Simulation summary

Crystal	Symmetry	Theory	Result
F8 Hg1 Ra2	Immm	r2SCAN meta-GGA	energy above hull (E_hull) 15 meV per atom; cohesive energy per atom 3.66 eV/atom; electronic density of states at the Fermi level N(EF) 0.58 per eV per atom; band value of the electronic specific heat coefficient 15.2 mJ/(mol K²); ρ_calc 7.42 g/cm^3; formation energy with SOC -2.723 eV/atom
Ge4 Pd1 Sr2 Zn3	P-4m2	r2SCAN meta-GGA	energy above hull (E_hull) 35 meV per atom; cohesive energy per atom 3.23 eV/atom; electronic density of states at the Fermi level N(EF) 0.32 per eV per atom; band value of the electronic specific heat coefficient 7.5 mJ/(mol K²); ρ_calc 6.34 g/cm^3